DFT results

Cs2Rb3OsO6 [C2/m] was studied in HSE06, where its size of the largest magnetic moment inside any osmium atomic sphere equals 0.43 Bohr magnetons. Within HSE06, BaAg2GeS4 [I-42m] is found to have a calculated band gap of 1.6 eV. As measured, BaAg2GeS4 (I-42m) has a band gap of 2.02 eV (tetragonal). Within r2SCAN+SOC, holes in SrSn3Te4 [P4/mmm] (remark: The undoped crystal's own electrons and holes change the coefficient by 10 μV/K or more up to 10¹⁸ per cm³ at 600 K and up to 10¹⁹ at 900 K, and the second set's often at heavier doping and lower temperature too. Those values hang on the gap, and on giving electrons and holes the same relaxation time. r2SCAN usually makes a gap too narrow. HSE06 gives these bands a gap of 0.29 eV) is found to have a largest ratio of power factor to scattering time at 300 K of 14 ×10¹⁰ W/(m K² s), a largest ratio of power factor to scattering time at 600 K of 30 ×10¹⁰ W/(m K² s) and a largest ratio of power factor to scattering time at 900 K of 50 ×10¹⁰ W/(m K² s). hafnium tin carbide MAX phase was studied in r2SCAN, where its EFG V_zz (C) equals 0.16 ×10²¹ V/m² and its (V_xx − V_yy)/V_zz at the C site equals 0.00. SrAgGa2 [R-3m] was studied in r2SCAN, where its CIE L* equals 73, its a* value equals 3, its yellowness (b*) equals 7 and its chroma in the CIE L*a*b* colour space equals 7. Within r2SCAN, the (310) surface of YNi4Ge2 [P42/mnm] (no spin) is found to have a vacuum work function of 4.0 eV. Within r2SCAN+rVV10 with HSE06 band edges, a ZrRu (110)/Cu2GeSe3 (010) stack (remark: this method failed a lab check: a barrier's change between two metals on one substrate) is found to have an n-SBH of -0.14 eV and a p-SBH of 0.62 eV. Na3NpO4(OH)2·6H2O [C2/c] was studied in r2SCAN+rVV10, where its E_f equals -1.5 eV per atom.